First-principles data

## MgZn2Se3 [Imm2]
DD-RSH-CAM with spin-orbit coupling results
computed band gap: 3.4 eV

## BaYAgSe2S [Cmcm]
r²SCAN+rVV10 results
remark: without LO-TO splitting
highest zone-center phonon frequency: 256 cm⁻¹

## Sr2Pt4As3 [I-4m2]
DFT (r2SCAN) results
mean Bader charge (Sr): 1.45 e
mean Bader charge (Pt): -0.63 e
mean Bader charge (As): -0.13 e

## PdAuSe4 [P2/m]
DFT (r2SCAN) results
computed band gap with spin-orbit coupling: 0.00 eV

## Hf5C4N [R-3m]
hybrid DFT (HSE06) results
volume: 12 Å³ per atom

## CoNi2 [I4/mmm], +0.5% biaxial strain in the (001) plane
optB88-vdW results
density of states within about 0.2 eV of the Fermi level: 1.062 states/eV per atom
mean Fermi velocity: 3.201 10⁵ m/s
spin polarisation near the Fermi level: -70.71 %
largest spin moment on one atom: 1.690 μB
energy relative to the unstrained cell: 0.468 meV/atom
mean in-plane stress, positive in tension: 1.390 GPa

## Fe3B7O14 [Cc], at 300 K
r²SCAN+U results
median free path (heat carriers): 120 nm
median speed (heat carriers): 4.6 km/s
median lifetime (heat carriers): 20 ps

## La2Co9Al [Cmmm]
DFT (r2SCAN) results
formation energy: 0.0 eV per atom

## Y4SeS3 [Pm-3m]
DFT (r2SCAN) results
mean Bader charge (Y): 1.72 e
mean Bader charge (Se): -1.70 e
mean Bader charge (S): -1.72 e

## ScCrO4 [I41/amd], started as I41/amd
DFT (r2SCAN) results
net magnetic moment: 0.2 μB per atom

## Hf2Mn3Fe [R-3m], +2.25% biaxial strain in the (10-10) plane
DFT (PBEsol) results
remark: doubtful
energy relative to the unstrained cell: 12.47 meV/atom

## LaPtAl4Ge2 [R-3m]
DFT (r2SCAN) results
formation energy: -0.8 eV per atom

## VIrSi [Pnma]
DFT (r2SCAN) results
field gradient Vzz (V): 1.98 ×10²¹ V/m²
field gradient's asymmetry (V): 0.77
quadrupole coupling size (V): 2.49 MHz
highest NQR line (V): 0.500 MHz
field gradient Vzz (Si): 2.58 ×10²¹ V/m²
field gradient's asymmetry (Si): 0.34

## Hf2N [P-3m1]
DFT (r2SCAN) results
formation energy: -1.4 eV per atom

## Cs2KPbF8 [P2/m]
DFT (r2SCAN) results
net spin moment (with spin-orbit coupling): 1.00 μB per formula unit

## KTi2F7 [P2/m]
r²SCAN+U results
mean Bader basin volume (K): 19.4 Å³
mean Bader basin volume (Ti): 7.9 Å³
mean Bader basin volume (F): 13.9 Å³